compound & symmetry & system & method & remark & result \\
\hline
Tl₂HgSnBr₄ & C2/m, no. 12 & - & r²SCAN+rVV10 & - & electron effective mass mn* (density of states) 0.54 m_0; effective DOS Nc (T = 300 K) 9.9e+18 cm^-3; splitting between the lowest and second-lowest conduction bands 1.14 eV; effective hole mass 0.80 m_0; hole density-of-states effective mass 2.2 m_0; effective valence band density of states (300 K) 8.3e+19 cm^-3 \\
Zr3Zn3C & Fd-3m & Zn migration by the vacancy mechanism, path: the easiest & r²SCAN on a learned potential's paths & - & E_mig 0.85 eV \\
Cs₂HfAt₆ & Fm3̄m, no. 225 & - & r²SCAN+rVV10 shifted to the HSE06 gap & - & n(0) 2.24; ε_inf 5.02; optical constant n at 589 nm 2.46; threshold energy for direct absorption of 1 per micrometer 2.70 eV; computed E_onset − Eg 0.14 eV; threshold energy for direct absorption of 10 per micrometer 2.91 eV \\
Y₃Ni₂Cu₄ & C2/m, no. 12 & - & r2SCAN & - & per-atom electron population of the occupied Y(4d) states 2.2; occupied Y 4d band centre relative to EF -2.44 eV; per-atom electron population of the occupied Ni(3d) states 8.9; occupied Ni 3d band centre relative to EF -1.65 eV; per-atom electron population of the occupied Cu(3d) states 9.7; occupied Cu 3d band centre relative to EF -3.32 eV \\
Cr3FeCo4 & I4/mmm & - & LDA & doubtful: it includes the strain energy of another functional's geometry & E_form -0.04 eV per atom \\
sulvanite Cu₃NbTe₄ & - & - & r2SCAN & - & E_form -0.36 eV per atom \\
monoclinic HfO₂ & P2₁/c, no. 14 & Ag dopant on a Hf site (AgHf) & DD-RSH-CAM & - & photoluminescence linewidth at room temperature for recombination of a conduction-band electron with the defect in charge state -2 0.76 eV \\
C₁₂H₁₈Cl₄N₂OZn & P1̄, no. 2 & - & r²SCAN+rVV10 & - & electron effective mass mn* (density of states) 7.4 m_0; effective DOS Nc (T = 300 K) 5e+20 cm^-3; splitting between the lowest and second-lowest conduction bands 0.00 eV; effective hole mass 5.3 m_0; hole density-of-states effective mass 6.0 m_0; effective valence band density of states (300 K) 3.7e+20 cm^-3 \\
IrPdAl₂ & P4/mmm, no. 123 & - & r2SCAN & - & interband ε2 at 0.5 eV 24; interband ε2 at 0.75 eV 33; interband ε2 at 1 eV 19; interband ε2 at 1.25 eV 13; interband ε2 at 1.5 eV 9.1; interband ε2 at 2 eV 6.7 \\
Au₃Mg₄ & I4/mmm, no. 139 & biaxially strained by +1.2% in the (110) plane & PBEsol & - & mean atomic volume 18.5 Å3/atom \\
film of indium fluoride (101̄4) on zinc telluride (110) & - & - & r²SCAN+rVV10 & - & interface separation energy 0.797 J m-2; shortest interatomic distance across the interface 2.01 Å; interface dipole potential 1.21 eV \\
Sr₃Pd₂Ga₃ & Cmcm, no. 63 & - & r2SCAN & - & N(EF) 0.47 per eV per atom \\
Al₂TeSe₂ & I4₁md, no. 109 & calculated at 600 K & r²SCAN+rVV10 & - & lattice thermal conductivity along the a axis within a single 100 nm grain 1.1 W/mK; lattice thermal conductivity κL of an individual 100 nm crystallite along the b axis 1.1 W/mK; lattice thermal conductivity along the c axis within a single 100 nm grain 1.1 W/mK \\
Ca₅Cu₂In & I4/mcm, no. 140 & - & r2SCAN & - & magnitude of CQ(In) 22.6 MHz; highest zero-field quadrupole resonance frequency of the In nuclei 3.76 MHz \\
NdCoIn₅ & P4/mmm, no. 123 & - & r2SCAN & - & N_5d(EF) of Nd in states/(eV·Nd atom) 0.39; N_3d(EF) of Co in states/(eV·Co atom) 0.72; N_5s(EF) of In in states/(eV·In atom) 0.034; N_5p(EF) of In in states/(eV·In atom) 0.18 \\
La2YB3O9 & C2/c & - & HSE06 & - & computed direct gap Eg^dir 6.89 eV \\
CaLaAgSe₃ & P2₁/m, no. 11 & - & PBEsol & - & computed band gap 0.79 eV \\
cubic HfV₂O₇ & Pa3̄, no. 205 & Ge dopant on a vanadium site (Ge_V), 1 in every 8 substituted & HSE06 & - & computed largest gap near EF 3.100 eV; computed highest occupied to lowest unoccupied eigenvalue gap 1.067 eV; total magnetization of the cell 1 μ_B; largest on-site spin moment 0.342 μ_B \\
NaLiNb₂Te₄ & P3̄m1, no. 164 & - & r2SCAN & - & electron eff. mass (ab plane) 0.74 m_0; electron effective mass along [001] 0.44 m_0 \\
Cu₅Au₆Si & Immm, no. 71 & - & r2SCAN & - & perceptual lightness L* 84; CIE 1976 a* coordinate 5; yellowness (b*) 13; C*ab 13 \\
In₂Al₂N₃P & P3m1, no. 156 & - & rMS-RPBEl & - & density of states N(E) averaged over approximately EF ± 0.2 eV 0.163 states/eV per atom \\
BiAsSe3 & R3m & sheet, 3 layers & vdW-DF-C09 & - & cleavage energy Ecl 0.45 J m-2 \\
SrAg₄Sb₂ & R3̄m, no. 166 & - & r2SCAN & - & density ρ 7.66 g/cm³; E_hull (compound itself excluded from the hull) 15 meV/atom; E_coh 2.98 eV per atom; total DOS at the Fermi energy 0.12 per eV per atom \\
BaSe₂F₁₀ & C2/c, no. 15 & - & r²SCAN+rVV10 & - & Pugh's ratio B/G 2.14; compressional wave velocity 3.32 km/s; shear sound velocity 1.78 km/s; average sound velocity 1.99 km/s; Debye temperature TD 246 K; theoretical minimum κL 0.66 W/mK \\